Calculations on p-type conduction in antifluorite Mg₂Si with PBEsol on HSE06 bands+SOC (remark: The mobility isn't shown to be converged with the carriers' mesh of wavevectors; The power factor isn't converged with the carriers' mesh of wavevectors) yield a carrier drift mobility (300 K) of 190 cm²/Vs, a weighted mobility μ_w at room temperature of 320 cm²/Vs, a carrier diffusion coefficient at room temperature of 4.9 cm²/s, a momentum relaxation time at room temperature of 45 fs, a transport effective mass at room temperature of 0.41 mₑ and a total density-of-states effective mass at room temperature of 1.4 mₑ.